Simulation summary

crystal, space group, method, remark, result
CdS, R3m, r2SCAN and r2SCAN+rVV10, signs depend on the cell's orientation, Pockels coefficient (r33) -3.22 pm/V; Pockels coefficient (r13) 1.67 pm/V; Pockels coefficient (r51) 1.62 pm/V; Pockels coefficient (r22) -0.86 pm/V
BiCuMo2O8, #1, DFT-r2SCAN, signs depend on the cell's orientation, Pockels coefficient (r33) 1.09 pm/V; Pockels coefficient (r52) -0.97 pm/V; Pockels coefficient (r12) -0.92 pm/V; Pockels coefficient (r41) -0.89 pm/V; Pockels coefficient (r42) -0.72 pm/V; Pockels coefficient (r43) -0.18 pm/V